When ZrSiO<sub>4</sub>(100) (zircon structure) covered by Pt<sub>3</sub>Sn(111) is calculated with r2SCAN+rVV10, the interfacial separation is 2.00 angstrom.
We ran r2SCAN+U+rVV10 on CsMnBr<sub>3</sub> [No. 194] and found that its square root of the c-axis mean-square displacement (MSD) of Cs at 298 K is 0.203 angstrom, its rms thermal displacement of Cs atoms normal to the c axis at 298 K is 0.163 angstrom, its square root of the c-axis mean-square displacement (MSD) of Mn at 298 K is 0.135 angstrom, its rms thermal displacement of Mn atoms normal to the c axis at 298 K is 0.144 angstrom, its square root of the c-axis mean-square displacement (MSD) of Br at 298 K is 0.155 angstrom and its rms thermal displacement of Br atoms normal to the c axis at 298 K is 0.146 angstrom.
When YPt2Zn4 [P42/mnm] is calculated with r²SCAN, the R(450 nm) is 48 %, the R(550 nm) is 60 %, the R(633 nm) is 65 % and the R(650 nm) is 64 %.
When the 197Au Mössbauer parameters of PtCu<sub>2</sub>Au [No. 225] is calculated with r²SCAN, the quadrupole splitting (QS) at the Au site is 0.00 mm/s.
When Ti<sub>4</sub>Mn<sub>3</sub>Cu [No. 123] is calculated with r²SCAN, the molecular-field ordering temperature is 877 K and the Curie-Weiss temperature θ<sub>CW</sub> is 876 K.
We ran HSE06 on a substitutionally disordered alloy of AgGa<sub>x</sub>In<sub>1−x</sub>O<sub>2</sub> (x = 0.367) [No. 166] and found that its theoretical band gap including spin-orbit coupling is 1.70 eV, its theoretical min. direct E<sub>g</sub> (sampled k-points) is 2.77 eV and its theoretical bandgap bowing coefficient b is 0.28 eV.
When La<sub>5</sub>As<sub>4</sub>Bi [No. 139] is calculated with PBEsol, the theoretical VBM–CBM gap is 0.00 eV.
When BaRh<sub>2</sub>BiSb [No. 11] is calculated with r²SCAN, the Bader partial charge averaged over Ba sites is 1.27 e, the Bader partial charge averaged over Rh sites is -0.68 e, the Bader partial charge averaged over Bi sites is 0.06 e and the Bader partial charge averaged over Sb sites is 0.04 e.